Computed values

Compound & Space group & Case & Theory & Remark & Result \\
\hline
NaMgF3 & Pnma & (010) surface, ending in NaF over F, from the bulk band edges & r²SCAN & - & surface electron affinity 0.05 eV \\
RuCo$_2$Al & Fm-3m & (110) surface plane, film thickness 8.2 Å & GGA-PBEsol & - & magnetic moment 0.91 μB/atom \\
Sc$_3$Mg$_2$In & P4/mmm & - & r²SCAN & - & volume 22.9 Å³/atom \\
GaHPo & Cm & - & r2SCAN with spin–orbit coupling & - & valence spin splitting 0.00 meV; valence spin splitting coefficient α 0.06 eV Å; conduction spin splitting 390 meV; conduction spin splitting coefficient α 3.0 eV Å \\
orthoenstatite-type magnesium metagermanate & - & Al-for-Ge substitution (AlGe), Wyck. 8c, x/a = 0.19, y/b = 0.03, z/c = 0.84 & r2SCAN with HSE06 band edges & - & zero phonon line (electron capture at charge 0) 3.48 eV \\
CrMoO$_4$ & I4$_1$md & - & r2SCAN+U & - & electron mass (in the ab plane) 2.0 m_e; electron mass (along c) 2.5 m_e \\
TlCu$_3$In$_6$GeTe$_{13}$ & R3 & temperature: 300 & r2SCAN+rVV10 & - & lattice thermal conductivity in its best direction at 300 K by the Boltzmann equation in r2SCAN 0.26 W/(m K); mean lattice thermal conductivity with one isotope of each element at 300 K by the Boltzmann equation in r2SCAN 0.25 W/(m K); share of the heat-carrying phonons' scattering that is by four-phonon collisions at 300 K by the Boltzmann equation in r2SCAN 27.0 %; free path beyond which half of the heat is carried at 300 K by the Boltzmann equation in r2SCAN 2.3 nm; lattice thermal conductivity along a at 300 K by the Boltzmann equation in r2SCAN 0.24 W/(m K); lattice thermal conductivity along b at 300 K by the Boltzmann equation in r2SCAN 0.24 W/(m K) \\
amorphous B40Mo31W19Si10 & - & - & r²SCAN & a learned potential made the glass & density 10.1 g/cm³ \\
Ga$_2$Al & P4/mmm & neutral Al self-interstitial (Al$_{i}$), 54-atom cell, Ga-rich growth conditions & r²SCAN & - & formation energy 0.42 eV \\
SmMoO$_4$Cl & C2/m & - & r²SCAN & - & elastic constant (C11) 137 GPa; elastic constant (C12) 38.4 GPa; elastic constant (C13) 63.9 GPa; elastic constant (C22) 156 GPa; elastic constant (C23) 29.0 GPa; elastic constant (C33) 124 GPa \\
Co$_5$Ni & P4/mmm & - & HSE & - & magnetic moment 1.70 μB/atom \\
gamma-gallium selenide & - & Br-for-Se substitution (BrSe), at (0, 0, 0.29) on Wyckoff site 3a, growth optimized to form this defect & r2SCAN+rVV10 with HSE06 band edges & - & formation energy with Fermi level at valence band top (charge +1) 0.14 eV; formation energy with Fermi level at valence band top (charge 0) 1.35 eV; formation energy with Fermi level at valence band top (charge -1) 2.63 eV \\
low-pressure magnesium boron nitride & - & Mn-for-Mg substitution (MnMg) (3-fold site), substitution level 1/24 & PBEsol+DMFT & - & largest lasting moment of a d shell in the paramagnet 4.713 μB; largest instantaneous moment of a d shell 4.743 μB \\
Mg$_6$Ag$_5$ & Immm & - & r²SCAN & - & states at the Fermi level 0.31 per eV per atom \\
low-temperature monoclinic BaBiO3 & P21/c & - & r²SCAN & - & electrons per atom (filled shells, Ba 5p) 5.9; band centre from the valence band top (filled shells, Ba 5p) -11.94 eV; electrons per atom (filled shells, Bi 6s) 1.4; band centre from the valence band top (filled shells, Bi 6s) -8.96 eV; electrons per atom (filled shells, Bi 6p) 1.2; band centre from the valence band top (filled shells, Bi 6p) -4.73 eV \\
SbB$_2$O$_4$F & P3$_2$ & hole-type charge carriers & r2SCAN with spin–orbit coupling & - & Seebeck coefficient at 600 K (doping 1e+18 per cm³) 752 μV/K; Seebeck coefficient at 600 K (doping 1e+19 per cm³) 554 μV/K; Seebeck coefficient at 600 K (doping 1e+20 per cm³) 357 μV/K; Seebeck coefficient at 600 K (doping 1e+21 per cm³) 169 μV/K \\
Dy$_4$O$_5$S & P-3m1 & - & r²SCAN & - & electronic permittivity behind the polarons 4.52; static permittivity behind the polarons 16.2; mean energy of the longitudinal polar phonons 60 meV \\
Na$_5$SrNbP$_4$ & Cc & - & r²SCAN & - & quadrupole coupling size (Nb) 13.0 MHz; highest NQR line (Nb) 2.13 MHz \\
K$_7$Au$_3$O$_2$ & I4/mmm & - & r²SCAN & - & electron effective mass 0.59 m_e \\
HoPt$_2$ & Fd-3m & structure relaxed at the r²SCAN level & RPA & - & formation energy -1.14 eV/atom \\
SrP & P-62m & hole-type charge carriers & HSE06 with spin–orbit coupling & - & highest power factor over relaxation time (300 K) 6.2 ×10¹⁰ W/(m K² s); highest power factor over relaxation time (600 K) 16 ×10¹⁰ W/(m K² s); highest power factor over relaxation time (900 K) 26 ×10¹⁰ W/(m K² s) \\
LiMg$_3$Rh$_2$ & P-3m1 & - & r²SCAN & - & plasma frequency 4.26 eV; rms Fermi velocity 5.73 ×10⁵ m/s; resistivity times mean free path 16.5 ×10⁻¹⁶ Ω m²; lowest plasma frequency 4.02 eV; highest plasma frequency 4.37 eV; resistivity times mean free path along best axis 16.0 ×10⁻¹⁶ Ω m² \\
Cs$_2$KIrF$_6$ & Fm-3m & - & r²SCAN & - & nearest neighbours (Ir–F) 2.02 Å; nearest neighbours (K–F) 2.53 Å; nearest neighbours (Cs–F) 3.23 Å \\
SrPtTeO$_6$ & P312 & (0001) plane strained biaxially by -1.5% & GGA-PBEsol & - & calculated band gap 2.42 eV \\